Calculated properties

Calculations on LiGeP (space group R3m, #160) with DFT-PBEsol yield a cell volume (hexagonal axes, Z = 3) of 204.8 Å³.
With DFT-r2SCAN, we obtain for Hf2CuGa (space group Amm2, #38) a unit cell volume (Z = 2) of 141.4 Å³.
With DFT-r2SCAN, we obtain for Ti3Ga4 (space group Immm, #71) a cell volume V (Z = 2) of 220.3 Å³.
With DFT-r2SCAN, we obtain for LiTbO2 (space group P1, #1) a cell volume V (Z = 3) of 157.7 Å³ and a volume per atom of 13.14 Å³.
Calculations on ordered In0.5Ga0.5AsN2 (space group P3m1, #156) with PET-OMAD-S (machine-learned potential) yield a unit cell volume of 109.3 Å³ and a number of atoms in the cell of 8.
With DFT-PBEsol, we obtain for Au2SnBi (space group Pmmn) a unit-cell volume (8 atoms) of 190.3 Å³.
Calculations on Zr2MnCoSi2 (space group P21/m, #11) with DFT-r2SCAN yield a unit cell volume of 185.8 Å³ and a number of formula units Z of 2.
With PET-MAD-S 1.6 (machine-learned potential), we obtain for Nb4N3 (space group Cmmm) a conventional cell volume of 167.3 Å³, a number of formula units Z of 2 and a volume per atom of 11.95 Å³.